Simulation summary

| Formula | Symmetry | Theory | Sommerfeld coefficient [mJ/(mol K²)] |
|---|---|---|---|
| intermetallic RuIrBe₂ | Fm-3m | PBEsol with the coupling to phonons | 11.47 |
| LaIrAs (lanthanum iridium arsenide) | I4₁md | PBEsol with the coupling to phonons | 6.97 |
| WP | I41md | PBEsol with the coupling to phonons | 4.41 |
| ZrRhGe (zirconium rhodium germanide) | P-62m | PBEsol with the coupling to phonons | 10.93 |
| intermetallic MgHg₃ | Pm-3m | PBEsol with the coupling to phonons | 5.86 |
| La3Si4 | Immm | PBEsol with the coupling to phonons | 22.63 |
| Hf₂NS | P6₃/mmc | PBEsol with the coupling to phonons | 6.14 |
| ThSnSe | P4/nmm | PBEsol with the coupling to phonons | 2.95 |